Simulation summary

Al3In2NiY3 (P-62m) by MACE-MPA-0 (machine-learned potential) → unit cell volume 195.9 Å³, number of atoms in the cell 9, volume per atom 21.76 Å³
Zr4Ti4CuAg3 (I4mm) by r²SCAN → unit-cell volume (Z = 2) 448.7 Å³, volume per atom 18.70 Å³